Computed values

A neutral copper-site vacancy in Ca2CuFeO3Se [P4/nmm] (Cu-rich) was studied in r2SCAN (remark: Another defect let the crystal relax to a form that is 2 meV per atom lower, so the crystal is unstable at 0 K, and these numbers are for the undistorted form), where its unrelaxed E_form equals 0.09 eV.
Within r2SCAN, a neutral O vacancy in Ba2Y(CO3)2F3 [Pbcn] (site 8d at 0.2 0.12 0.86, O-rich) is found to have an unrelaxed E_form of 5.25 eV and a change in total magnetization of 0.0 μ_B.
A neutral molybdenum-site vacancy in Zr9Mo4Ni [P63/mmc] (site 2a at 0 0 0, Mo-rich) was studied in r2SCAN, where its unrelaxed E_form equals 3.30 eV.
A neutral gallium-site vacancy in Mg2Ir5GaB2 [P4/mbm] (Ga-rich) was studied in r2SCAN, where its unrelaxed E_form equals 3.30 eV and its change in total magnetization equals 0.0 μ_B.
Within r2SCAN, a neutral P vacancy in Sm2ErYP4 [P2/m] (site 2n at 0.26 0.5 0.25, P-rich) is found to have an unrelaxed E_form of 3.57 eV.
Within r2SCAN, a neutral germanium-site vacancy in PtGe2 [Pnnm] (Ge-rich) is found to have an unrelaxed E_form of 1.97 eV and a change in total magnetization of 0.0 μ_B.
Within r2SCAN, a neutral hafnium-site vacancy in Hf5Te4 [I4/m] (site 8h at 0.31 0.37 0, Hf-rich) is found to have an unrelaxed E_form of 1.22 eV.